Simulation summary

HSE06 run on La2AgO4 in I4/mmm finished: cell volume per atom = 15.2 Å³/atom
r2SCAN+rVV10 run on β-BiCsS₂ finished: occupied S 3p band center relative to the valence band maximum = -1.55 eV
WC run on Pt3AgRh4 in P2/m finished: electronic density of states near the Fermi level (within about 0.2 eV) = 1.451 states/eV per atom
r²SCAN run on Sc4Co5Al in P4/mmm finished: net magnetization = 0.00 μ_B/atom
PBEsol run on tetragonal BaO₄W finished: C33 = 83.3 GPa, C44 = 27.0 GPa, C66 = 35.7 GPa
r²SCAN run on Ho2Fe2Ge2C in C2/m (remark: 4f moments left out) finished: largest site-resolved magnetic moment = 2.04 Bohr magnetons, saturation magnetization = 0.00 T, magnitude of the spin polarization at the Fermi level = 0.00 %, FM stabilisation energy against the most favourable competing order = -169 meV per magnetic atom
r²SCAN run on CaCrTeO6 in P-31c, (10-12) surface finished: work function φ = 5.82 eV
HSE06 run on LiRb₂Sb₂Y in Ibam, No. 72 finished: calculated band gap = 1.53 eV